Simulation summary

When V6TaMo (P4/mmm) is calculated with PBEsol, the minimum optical phonon frequency ω_min at the Γ point (imaginary modes negative) is 113.4 cm⁻¹.
When an Ag-on-Pd substitution (Ag_{Pd}) in BaPd2Al3 (P6/mmm) (1 in every 12 substituted) is calculated with r2SCAN, the D(E) averaged from about 0.4 eV below to about 0.4 eV above EF is 0.571 states/eV per atom.
When Zn3B7O13F boracite is calculated with r2SCAN, the mean atomic volume is 9.1 Å³/atom.
We ran HSE06+SOC on a germanium/Mg0.75Zn0.25S heterostructure, (110) orientation, at the in-plane lattice constant of GaAs (remark: this method failed a lab check: barrier for electrons) and found that its CBM of Mg0.75Zn0.25S relative to Ge is 0.292 eV.
We ran r2SCAN on Cs2Li2RhO4 (Immm) and found that its energy above the hull (EAH) is 63 meV per atom, its cohesive energy per atom is 3.80 eV/atom and its mass density is 5.11 g/cm3.
When O in an interstitial position (O_{i}) in MoRu7 (P-6m2) is calculated with MS2, the E_bind (single O interstitial) is -0.74 eV, the relaxation volume of one O interstitial is 10.8 Å^3 and the M_tot(host cell + one O atom) − M_tot(host cell) is 0.00 μB.
We ran HSE06 on Cr(NH3)2F3 (C2/m) and found that its calculated min. direct gap is 5.35 eV.
When amorphous Si41Se59 is calculated with r2SCAN+rVV10 (remark: a learned potential made the glass; this method failed its lab check; its conductivities tend to be low), the harmonic (Allen-Feldman) thermal conductivity at 100 K is 0.141 W/mK, the harmonic (Allen-Feldman) thermal conductivity at 150 K is 0.159 W/mK, the harmonic (Allen-Feldman) thermal conductivity at 200 K is 0.171 W/mK, the harmonic (Allen-Feldman) thermal conductivity at 250 K is 0.177 W/mK, the harmonic (Allen-Feldman) thermal conductivity at 400 K is 0.187 W/mK and the harmonic (Allen-Feldman) thermal conductivity at 500 K is 0.190 W/mK.
We ran HSE06 on PdO2F (C2221) (in the NiO2F lattice) and found that its calculated VBM–CBM gap is 0.00 eV.
When the lanthanum monoselenide/3C-SiC(110) interface is calculated with r2SCAN with HSE06 band edges (remark: this method failed its lab check), the electron Schottky barrier is 0.60 eV and the hole Schottky barrier is 1.62 eV.
When Ti2Au2C (R-3m) is calculated with r2SCAN, the D(E) averaged from about 0.2 eV below to about 0.2 eV above EF is 0.420 states/eV per atom, the free-carrier plasma energy averaged over all directions is 2.216 eV, the Drude plasma frequency for light polarized in the basal plane is 2.075 eV, the Drude plasma energy ħω_p along the c axis is 2.474 eV, the ρ × λ (directional average) is 29.97 10⁻¹⁶ Ω m² and the (ρλ)_ab is 32.02 10⁻¹⁶ Ω m².
When ScSi on Si(110), with segregated H is calculated with r2SCAN with HSE06 band edges (remark: this method failed its lab check), the electron Schottky barrier is 0.37 eV and the hole Schottky barrier is 0.75 eV.